Calculations on Ru<sub>3</sub>WGe<sub>4</sub> (space group R3) with mBEEF yield a D(E) averaged from about 0.2 eV below to about 0.2 eV above E<sub>F</sub> of 0.646 states/eV per atom.
Calculations on Al<sub>4</sub>Ba (space group I4/mmm) with DFT-r2SCAN yield a colour parameter L* of 83, a CIELAB a* (+ red, − green) of 0.00, a colour coordinate b* of -3 and a CIELAB chroma C* of 3.